Calculated properties

[r²SCAN shifted to the HSE06 gap] SrZr4(AsO4)6 (R-3): n⊥c (λ = 589 nm) = 1.72, n (E ∥ c, λ = 589 nm) = 1.73
[r²SCAN+rVV10 shifted to the HSE06 gap] Na2HgCl4 (Cmmm): real part of the refractive index for E ∥ a at 589 nm = 1.79, refractive index for 589 nm light polarised parallel to the b-axis = 1.81, n (E ∥ c, λ = 589 nm) = 1.82
[r²SCAN shifted to the HSE06 gap] ZrGe2O6 (P-31m): n⊥c (λ = 589 nm) = 2.00, n (E ∥ c, λ = 589 nm) = 2.01
[r²SCAN+rVV10 shifted to the HSE06 gap] C14H13NOS (P2_1): refractive index (589 nm, 19° from c) = 1.80, refractive index for 589 nm light polarised parallel to the b-axis = 1.89, index of refraction at 589 nm along a principal axis tilted 18° from a = 1.96
[r²SCAN+rVV10 shifted to the HSE06 gap] Rb2Cd2Po2S (C2/m): refractive index (589 nm, 26° from c) = 2.77, index of refraction at 589 nm along a principal axis tilted 58° from a = 2.90, refractive index for 589 nm light polarised parallel to the b-axis = 3.17
[r²SCAN shifted to the HSE06 gap] K2LiCrH6 (P-3m1): n⊥c (λ = 589 nm) = 1.67, n (E ∥ c, λ = 589 nm) = 1.73
[r²SCAN shifted to the HSE06 gap] KNa2IrN2 (Pnnm): real part of the refractive index for E ∥ a at 589 nm = 2.36, refractive index for 589 nm light polarised parallel to the b-axis = 2.47, n (E ∥ c, λ = 589 nm) = 2.00
[r²SCAN+rVV10 shifted to the HSE06 gap] BiAuO3 (Pnma): real part of the refractive index for E ∥ a at 589 nm = 2.50, refractive index for 589 nm light polarised parallel to the b-axis = 2.94, n (E ∥ c, λ = 589 nm) = 3.03
[r²SCAN+rVV10 shifted to the HSE06 gap] NaInGe2Cl8 (P-1): index of refraction at 589 nm along a principal axis tilted 49° from a = 1.93, RI at 589 nm (vibration direction 24° from b) = 2.00, index of refraction at 589 nm along a principal axis tilted 43° from a = 2.05
[r²SCAN shifted to the HSE06 gap] SrYON (Pbcm): real part of the refractive index for E ∥ a at 589 nm = 2.19, refractive index for 589 nm light polarised parallel to the b-axis = 2.27, n (E ∥ c, λ = 589 nm) = 2.30
[r²SCAN shifted to the HSE06 gap] GdOS (Cmce): real part of the refractive index for E ∥ a at 589 nm = 2.21, refractive index for 589 nm light polarised parallel to the b-axis = 2.52, n (E ∥ c, λ = 589 nm) = 2.53
[r²SCAN shifted to the HSE06 gap] CaPt3O6 (Cmmm): real part of the refractive index for E ∥ a at 589 nm = 3.33, refractive index for 589 nm light polarised parallel to the b-axis = 3.54, n (E ∥ c, λ = 589 nm) = 3.41